Calculated properties

formula  symmetry  case  method  remark  m<sub>e</sub>* [m0]
SeO3  P-421c  at 6 GPa  rev-vdW-DF2  -  0.47
CsRbTe2  Pmc21  -  SCAN+rVV10  -  0.99
C<sub>6</sub>H<sub>4</sub>F<sub>8</sub>N<sub>2</sub>P<sub>4</sub>  P-1  -  r2SCAN+rVV10  -  2.50
Sn<sub>2</sub>RbCsO<sub>3</sub>  R-3m  +2.4% [1-100]/[0001] shear strain  r2SCAN  -  0.32
PuCuKSe<sub>3</sub>  Cmcm  -  r2SCAN+rVV10  -  9.50
SrGeOSe<sub>2</sub>  P2<sub>1</sub>2<sub>1</sub>2<sub>1</sub>  -  r2SCAN  -  0.41
Zn<sub>3</sub>CdMgO<sub>5</sub>  Imm2  -  PBEsol  -  0.15
Rb3NdAc2S6  C2/m  -  r2SCAN+rVV10  -  0.59
Al<sub>3</sub>InP<sub>3</sub>Sb  P3m1  -  TASK  -  0.36
Cs3At2IBr3Cl3  Cm  -  PBEsol  -  0.75
Ga<sub>2</sub>CoSe<sub>4</sub>  I-42m  -  r2SCAN  -  0.53
Ba<sub>3</sub>Pb<sub>2</sub>B<sub>3</sub>O<sub>9</sub>Br  C222<sub>1</sub>  -  r2SCAN  -  3.20
Fr2NbAt6  I4/mmm  -  r2SCAN+rVV10  -  1.70
SnAt<sub>2</sub>  P6<sub>3</sub>mc  2D sheet, 2-layer stack  LDA  -  0.17
C<sub>5</sub>H<sub>13</sub>O<sub>3</sub>P  P2<sub>1</sub>/c  at 1 GPa  rVV10  doubtful: the cell isn't fully relaxed  0.65
MgAgCl<sub>4</sub>  P2<sub>1</sub>/c  -  r2SCAN+rVV10  -  10.00
BeCd<sub>5</sub>S<sub>4</sub>Se<sub>2</sub>  Pmm2  -  BEEF-vdW  -  0.13
Ag<sub>3</sub>PS<sub>4</sub>  Pmn2<sub>1</sub>  -  r2SCAN  -  0.25
InTlK<sub>2</sub>Se<sub>4</sub>  I-4  -  r2SCAN+rVV10  -  0.34
SiAs  R-3m  -  r2SCAN+rVV10  -  0.31
Cs2MnTiS4  Fddd  -  r2SCAN+rVV10  -  2.70
KMnCl3·2H2O  P-1  -  r2SCAN+U  -  0.42
PbCeV2O8  I-4m2  -  r2SCAN  -  31.00
vacancy-ordered double perovskite PtCs<sub>2</sub>Cl<sub>6</sub>  Fm-3m  -  GLLB-SC  -  1.03
PdNiSc<sub>2</sub>Sb<sub>2</sub>  Pm  -  r2SCAN  -  0.88
AlCoLi<sub>4</sub>O<sub>6</sub>  C2  -  r2SCAN+U  -  8.80
Al<sub>5</sub>P<sub>3</sub>Sb<sub>2</sub>  R3m  -  HISS+SOC  -  0.34
Ba<sub>2</sub>GeSe<sub>2</sub>S<sub>2</sub>  P2<sub>1</sub>/m  -  r2SCAN+rVV10  -  0.64
SnTi<sub>2</sub>PbO<sub>6</sub>  Amm2  -1% uniaxial strain parallel to [100]  r2SCAN  doubtful  1.29
C<sub>4</sub>H<sub>6</sub>ClLiN<sub>2</sub>  Pca2<sub>1</sub>  -  r2SCAN+rVV10  -  4.50
PbMg<sub>2</sub>O<sub>4</sub>  C2/m  -  HSE06  -  0.29
MgCd3Zn2S6  P3m1  -2% biaxial strain in the (11-20) plane  LDA  -  0.16